According to LDA, a tellurium-for-selenium substitution (site 1 of 6) in a sheet of WMo4S4Se6 (substitution level 1/12) (remark: doubtful: it includes the strain energy of another functional's geometry) has a substitutional energy of 0.82 eV.
At the r2SCAN+U+rVV10 shifted to the HSE06 gap level, TlNpVBr6 (P-31c) shows a direct optical absorption onset E_onset at 1 μm⁻¹ of 4.26 eV, a calculated offset of the absorption onset above the band gap of 0.59 eV, a direct optical absorption onset E_onset at 10 μm⁻¹ of 4.82 eV, a direct absorption coefficient at 589 nm of 0.00 per μm and an ideal solar cell efficiency for a 0.5 μm thick absorber with direct absorption only of 0.2 %.
At the PBEsol level, Ti4ZnRh (P4/nmm) (+0.75% axial strain in the [110] direction) shows a calculated energy gap of 0.00 eV.
According to r2SCAN, Mg3Pd4Sn (I4/mmm) has an electric field gradient Vzz at Pd of -0.85 ×10²¹ V/m², a quadrupole asymmetry parameter for palladium of 0.78, an absolute value of eQV_zz/h at the palladium nucleus of 13.5 MHz and a highest-frequency Pd NQR line of 3.71 MHz.
According to r2SCAN, Mg2AgGaAl (P21/m) has a L* value of 88, an a* (CIELAB colour) of -2, a CIELAB yellow-blue coordinate b* of -3 and a C* value in CIELAB color space of 4.
At the r2SCAN level, CrZn15 (P-6m2) shows a maximum integrated spin magnetization within an atomic sphere of 3.39 μB.
According to r2SCAN, a neutral bismuth vacancy in Cd2AlBiO6 (R3) (supercell of 40 atoms) has an average outward displacement of the defect's nearest neighbors of 0.188 angstrom and a maximum change in position of a host atom of 0.322 angstrom.
According to r2SCAN, lead aluminate (Ama2) (absolute temperature 600 K) has a 50% thermal conductivity accumulation frequency of 187 cm^-1 and a 90% thermal conductivity accumulation frequency of 592 cm^-1.
According to r2SCAN+rVV10, C17H17NO4Zn (C2) has a V/N of 9.6 Å^3/atom.
At the r2SCAN+rVV10 level, C6H10Cl2N4 (P21/c) shows an average electron effective mass of 1.80 m_0.
At the r2SCAN level, Sc5Ni4Ge6 (Immm) shows an electric field gradient Vzz at Ni of 3.53 ×10²¹ V/m², a quadrupole asymmetry parameter for nickel of 0.30, an absolute value of eQV_zz/h at the nickel nucleus of 13.8 MHz and a highest-frequency Ni NQR line of 7.02 MHz.
According to HSE06, L12 Ni3Pd (Pm-3m) has a softest optical mode frequency at q = 0 (negative if unstable) of 152.7 cm^-1.
According to HSE06, Nd2Zr2O5S2 (I4/mmm) (remark: 4f levels left out) has a calculated energy gap of 3.31 eV.
According to r2SCAN, TiGeSi (Cmcm) (remark: without LO-TO splitting) has a highest-frequency Γ mode without LO–TO splitting of 340 cm^-1.
At the HSEsol level, C2H6N10O2 (P-1) shows a calculated energy gap of 4.67 eV.
According to r2SCAN+rVV10, AuNb2S4 (P3m1) has a hyperbolic bandwidth of 0.37 eV and an absorptive part ε2 of the interband dielectric function averaged from 800 to 2500 nm of 2.4.